Calculated properties

| Compound | Space group | Case | Theory | Median heat-carrier MFP [nm] | Median v_g of heat-carrying phonons [km/s] | Thermal-conductivity-weighted median phonon lifetime [ps] |
|---|---|---|---|---|---|---|
| NbTaLi2O6 | R3 | 300 K | r2SCAN | 20 | 3.3 | 5.6 |
| AlCs6Sb3 | P21/m | 300 K | r²SCAN+rVV10 | 13 | 1.2 | 9.4 |
| ZnCdMg2S4 | I-42m | 300 K | r2SCAN | 140 | 2.7 | 50 |
| SnAgLa3S7 | P63 | 600 K | r2SCAN | 15 | 2.1 | 7.3 |
| PdZnO3 | R-3 | 600 K | r2SCAN | 24 | 3.2 | 6.3 |
| γ-GaSe | - | 600 K | r²SCAN+rVV10 | 54 | 2.2 | 21 |
| ZnTeO4 | P2/c | 300 K | r2SCAN | 28 | 3.0 | 8.8 |
| CuGd2KSe4 | Cmcm | 300 K | r²SCAN+rVV10 | 28 | 1.8 | 14 |
| herzenbergite (SnS) | - | 300 K | r²SCAN+rVV10 | 13 | 1.6 | 8.2 |
| A15 Mo3Pt | Pm-3n | at 600 K | r2SCAN | 11 | 2.3 | 4.7 |
| MnSc2Se2S2 | Cm | at 600 K | r2SCAN | 9.3 | 2.7 | 3.1 |
| CdSb2O6 | P-31m | 300 K | r2SCAN | 38 | 2.7 | 15 |
| AgCuCr4Se8 | F-43m | at 600 K | r2SCAN | 37 | 1.9 | 15 |
| Ga2O3 | P63/mmc | at 300 K | r2SCAN | 8.4 | 3.6 | 2.3 |
| CoSr2LiN2 | P42/mnm | 300 K | r2SCAN | 38 | 2.4 | 16 |
| Ba2CuB2O6 | C2/m | 300 K | r2SCAN | 13 | 2.4 | 5.8 |